Computed values

When La3Ru3Zn8 (Immm) is calculated with DFT-r2SCAN, the elastic constant C44 is 12.7 GPa, the elastic constant C55 is 33.4 GPa and the elastic constant C66 is 40.2 GPa.